DFT results

Formula, Space group, Method, Result
Au6GaGe, P-1, r²SCAN, states at the Fermi level per eV per atom of its element (Au 5d) 0.098; states at the Fermi level per eV per atom of its element (Ga 4s) 0.14; states at the Fermi level per eV per atom of its element (Ga 4p) 0.34; states at the Fermi level per eV per atom of its element (Ge 4s) 0.086; states at the Fermi level per eV per atom of its element (Ge 4p) 0.49
AuBi2As, R-3m, r2SCAN+rVV10, states at the Fermi level per eV per atom of its element (Au 5d) 0.085; states at the Fermi level per eV per atom of its element (Bi 6s) 0.024; states at the Fermi level per eV per atom of its element (Bi 6p) 0.55; states at the Fermi level per eV per atom of its element (As 4s) 0.058; states at the Fermi level per eV per atom of its element (As 4p) 0.29
LaMnC2, Cc, r²SCAN, states at the Fermi level per eV per atom of its element (La 5d) 0.49; states at the Fermi level per eV per atom of its element (La 4f) 0.063; states at the Fermi level per eV per atom of its element (Mn 3d) 0.41; states at the Fermi level per eV per atom of its element (C 2p) 0.13
La3Al2Si4, C2/m, r²SCAN, states at the Fermi level per eV per atom of its element (La 5d) 0.63; states at the Fermi level per eV per atom of its element (La 4f) 0.13; states at the Fermi level per eV per atom of its element (Al 3p) 0.24; states at the Fermi level per eV per atom of its element (Si 3p) 0.19
Ti6PtGa, Pm-3, r²SCAN, states at the Fermi level per eV per atom of its element (Ti 3d) 1.23; states at the Fermi level per eV per atom of its element (Pt 5d) 0.19; states at the Fermi level per eV per atom of its element (Ga 4s) 0.027; states at the Fermi level per eV per atom of its element (Ga 4p) 0.19
Ti6ZnSn, P-6m2, r²SCAN, states at the Fermi level per eV per atom of its element (Ti 3d) 0.51; states at the Fermi level per eV per atom of its element (Zn 3d) 0.013; states at the Fermi level per eV per atom of its element (Sn 5s) 0.004; states at the Fermi level per eV per atom of its element (Sn 5p) 0.057
Zr6FeZn5, Immm, r²SCAN, states at the Fermi level per eV per atom of its element (Zr 4d) 0.88; states at the Fermi level per eV per atom of its element (Fe 3d) 0.74; states at the Fermi level per eV per atom of its element (Zn 3d) 0.011
NdMg3, Fm-3m, r²SCAN, states at the Fermi level per eV per atom of its element (Nd 5d) 1.07
ThCr2Si2, I4/mmm, r²SCAN, states at the Fermi level per eV per atom of its element (Th 6d) 0.22; states at the Fermi level per eV per atom of its element (Th 5f) 0.26; states at the Fermi level per eV per atom of its element (Cr 3d) 0.37; states at the Fermi level per eV per atom of its element (Si 3p) 0.13
Tl2O3, R-3c, r²SCAN, states at the Fermi level per eV per atom of its element (Tl 6s) 0.00; states at the Fermi level per eV per atom of its element (Tl 6p) 0.001; states at the Fermi level per eV per atom of its element (O 2p) 0.068
MgZn2Al, P4/mmm, r²SCAN, states at the Fermi level per eV per atom of its element (Zn 3d) 0.010; states at the Fermi level per eV per atom of its element (Al 3p) 0.42
YPt3Ga3, R-3, r²SCAN, states at the Fermi level per eV per atom of its element (Y 4d) 0.32; states at the Fermi level per eV per atom of its element (Pt 5d) 0.12; states at the Fermi level per eV per atom of its element (Ga 4s) 0.033; states at the Fermi level per eV per atom of its element (Ga 4p) 0.20
Cu8Al, I4/mmm, r²SCAN, states at the Fermi level per eV per atom of its element (Cu 3d) 0.11; states at the Fermi level per eV per atom of its element (Al 3p) 0.51
HfCoPdGa, F-43m, r²SCAN, states at the Fermi level per eV per atom of its element (Hf 5d) 0.48; states at the Fermi level per eV per atom of its element (Co 3d) 0.25; states at the Fermi level per eV per atom of its element (Pd 4d) 0.21; states at the Fermi level per eV per atom of its element (Ga 4s) 0.016; states at the Fermi level per eV per atom of its element (Ga 4p) 0.23
NbCr2Pt8, Immm, r²SCAN, states at the Fermi level per eV per atom of its element (Nb 4d) 0.31; states at the Fermi level per eV per atom of its element (Cr 3d) 0.51; states at the Fermi level per eV per atom of its element (Pt 5d) 0.35
Y3In2Al, Cmmm, r²SCAN, states at the Fermi level per eV per atom of its element (Y 4d) 0.55; states at the Fermi level per eV per atom of its element (In 5s) 0.056; states at the Fermi level per eV per atom of its element (In 5p) 0.16; states at the Fermi level per eV per atom of its element (Al 3p) 0.19